DFT results

r²SCAN+rVV10 gives the CoBr2 bilayer (remark: this method failed a lab check: normal stiffness) a perpendicular interlayer spring constant per unit area (k_⊥) of 44.3 GPa/nm.
r²SCAN+rVV10 predicts that the Nb2CS2 bilayer has a perpendicular interlayer spring constant per unit area (k_⊥) of 64.8 GPa/nm, a tangential stiffness of 19.0 GPa/nm and an interlayer gap d_gap (nucleus to nucleus) of 3.00 angstrom.